Calculated properties

| formula | symmetry | system | method | remark | enthalpy of formation [eV atom⁻¹] | observed |
|---|---|---|---|---|---|---|
| Pd9VTa2 | P-3m1 | - | SevenNet-0 (machine-learned potential) | - | -0.4 | - |
| RbCuB2F8 | R-3 | - | r2SCAN meta-GGA | - | -2.8 | - |
| AlSBr | Pca2_1 | - | r2SCAN+rVV10 | - | -1.3 | - |
| Ba8Sn4S15 | Pca21 | - | RPBE | - | -1.4 | - |
| BiLaO2Se | P4/mmm | - | r2SCAN meta-GGA | - | -2.2 | - |
| ZrFeIrAl | F-43m | - | r2SCAN meta-GGA | - | -0.6 | - |
| Ir5MgSc6 | Immm | - | r2SCAN meta-GGA | - | -1.0 | - |
| AlZrSc | I4mm | - | OFR2 | - | -0.3 | - |
| V2TlCl8 | C2/m | - | r2SCAN+U+rVV10 | - | -1.2 | - |
| Cu2Cs3I5 | Pnma | - | BEEF-vdW | - | -1.1 | - |
| alpha-copper(II) nitrate | - | - | r2SCAN meta-GGA | - | -0.4 | Cu(NO3)2 (phase not stated): formation enthalpy = -303 kJ/mol (298 K) |
| Al8Mn4Er | I4/mmm | - | r2SCAN meta-GGA | - | -0.4 | - |
| SnPd2Sr2 | Fdd2 | - | r2SCAN meta-GGA | - | -0.8 | - |
| LiBaYCl6 | P-31c | - | r2SCAN+rVV10 | - | -2.6 | - |
| CsCl-type MgLa | - | - | PET-MAD (a learned potential that was trained on r2SCAN), at its own relaxed structure and not DFT's | - | -0.1 | formation enthalpy = -17.991 kJ/mol (298 K) |
| Sc3GaCN | P-3m1 | - | r2SCAN meta-GGA | - | -1.1 | - |
| GaTiCa | P4/nmm | - | WC | - | -0.3 | - |
| SrRu2As2 | I4/mmm | - | PET-OMat-S (machine-learned potential) | - | -0.6 | - |
| Cu2AuVSe4 | P-42m | - | r2SCAN meta-GGA | - | -0.5 | - |
| TiIr1.5Pt1.5 | Pm-3m | random alloy | r2SCAN meta-GGA | - | -0.9 | - |
| Ni2CuMo | Pmm2 | - | MACE-MPA-0 (machine-learned potential) | - | 0.1 | - |
| PtRhNi4 | P4/mmm | - | r2SCAN meta-GGA | - | 0.0 | - |
| GaPt2Y2 | P4/mbm | - | TM | doubtful: it includes the strain energy of another functional's geometry | -0.9 | - |
| Lu2H2ClI3 | P3m1 | - | MACE-MPA-0+D3(BJ) (machine-learned potential) | - | -1.6 | - |
| CuMnSrAs2 | I-4m2 | - | r2SCAN meta-GGA | - | -0.8 | - |
| ZrSrNSF | Pmmn | - | r2SCAN meta-GGA | - | -2.7 | - |
| CsNa2Bi | Fm-3m | - | GGA-PBEsol | - | -0.4 | - |
| Ca4AsSe2I | P2/m | - | r2SCAN+rVV10 | - | -1.9 | - |
| covellite CuS | P63/mmc | - | HSEsol | - | -0.3 | formation enthalpy = -0.275 eV/atom (covellite, 298.15 K) |
| Y2NOCl | P3m1 | - | r2SCAN meta-GGA | - | -2.8 | - |
| CoRu5NbTa3 | Cm | - | HSE06 hybrid DFT | doubtful: it includes the strain energy of another functional's geometry | -0.4 | - |
| ordered Sn0.25Ge0.625Si0.125 | R3m | - | r2SCAN meta-GGA | - | 0.1 | - |